HSE06 gives RhLaS (#187) a theoretical band gap of 0.00 eV.
r2SCAN predicts that Mg2Pt4Cu2B (I4/mmm) has a theoretical band gap of 0.00 eV.
HSE06 gives Nb₂O₅ (diniobium pentoxide) (#12) (ε = +3% along [001], all other strain components zero) a theoretical band gap of 4.00 eV. As measured, unstrained Nb2O5 (phase not stated) has a band gap of 3.4 eV (approximate).
HSE06 predicts that Bi₂O₂S (bismuth oxysulphide) (#58) has a theoretical band gap of 1.58 eV.